Pb4MgS5 (space group R-3m), at 2 GPa by DFT-HSE06 -> ΔV/V -3.035 %
tetragonal CHN (space group I4mm), at 4 GPa by HSE06+D3 -> ΔV/V -25.86 %
ScNiBi2 (space group P4/nmm), at 1.5 GPa by DFT-r2SCAN -> ΔV/V -1.943 %
SiS₂ (space group P3₂21), at p = 3 GPa by DFT-r2SCAN -> ΔV/V -6.674 %
HfSnPtTe₆ (space group P3m1), at p = 4.5 GPa by r2SCAN+D3(BJ) -> ΔV/V -9.334 %
MgZn₂O₃ (space group P3m1), at p = 15 GPa by DFT-r2SCAN -> ΔV/V -8.322 %
Sc₈ZrN₆ (space group R3̄), at p = 1.5 GPa by DFT-r2SCAN -> ΔV/V -1.105 %